Computed values

Pt-Au-In compound PtAu4In [P-6m2] | PBEsol | cell volume per atom: 17 Å³ per atom